Computed values

We ran r2SCAN on GeBiF5 (space group C2/c) and found that its volume of the conventional unit cell is 525.5 Å³ and its number of atoms in the cell is 28. We ran r2SCAN on Nb3W2Tl (space group Cmcm) and found that its cell volume V is 449.3 Å³ and its number of atoms in the cell is 24.